First-principles data

Hf4InSnN2 [P-6m2]
functional: DFT-r2SCAN
cell volume (Z = 1): 133.4 Å³
volume per atom: 16.67 Å³

CdSb₂O₆ [P3̄1m, no. 162]
functional: DFT-r2SCAN
cell volume: 115.6 Å³
number of formula units Z: 1

RePt3S8 [C2/m]
functional: r²SCAN+rVV10
cell volume (Z = 2): 444.5 Å³
volume per atom: 18.52 Å³

Sc₈PdCu₂ intermetallic [C2/m, no. 12]
functional: PET-MAD-S 1.6 (machine-learned potential)
cell volume: 452.0 Å³
number of formula units Z: 2